First-principles data

| Crystal | Space group | Functional | Result |
|---|---|---|---|
| Th2Al | I4/mcm, tetragonal | DFT-r2SCAN | unit cell volume 338.8 Å³; number of atoms in the cell 12; volume per atom 28.23 Å³ |
| B7P3Sb4 | R3m, rhombohedral | PET-MAD-S 1.6+D3(BJ) (machine-learned potential) | unit cell volume (hexagonal axes, Z = 3) 631.9 Å³ |
| Rb2Ag2HfTe4 | C2/m, monoclinic | DFT-r2SCAN | unit cell volume 579.0 Å³; number of formula units Z 2 |
| FeO | P-4m2, tetragonal | r2SCAN+U | unit cell volume 196.2 Å³; number of formula units Z 8 |
| CeTcH4 | Ama2, orthorhombic | DFT-r2SCAN | unit cell volume 239.3 Å³; number of atoms in the cell 24; volume per atom 9.970 Å³ |
| TiTa3O6 | R-3, rhombohedral | DFT-PBE | unit cell volume (hexagonal axes) 795.6 Å³; number of formula units Z 6 |
| Zn2SnPbAs4 | Ama2, orthorhombic | DFT-r2SCAN | unit cell volume (Z = 4) 830.7 Å³ |
| AgSnBi | F-43m | DFT-HSE06 | unit cell volume 329.5 Å³; number of atoms in the cell 12 |